First-principles data

formula & space group & theory & remark & result \\
\hline
Li$_{2}$SrHg & Fm$\bar{3}$m, #225 & r2SCAN meta-GGA & - & unit-cell volume 383.5 Å³; number of atoms in the cell 16 \\
MnNi & P4/mmm, #123 & MACE-MPA-0 (a learned potential that was trained on PBE), at its own relaxed structure and not DFT's & in space group Pm-3m & unit-cell volume (Z = 1) 25.26 Å³; volume per atom 12.63 Å³ \\